Simulation summary

We ran r2SCANh on CaMgPt2O6 in R3, #146 and found that its calculated band gap is 2.13 eV.
We ran r2SCAN on V2NiRh3 in Cmmm and found that its calculated band gap is 0.00 eV.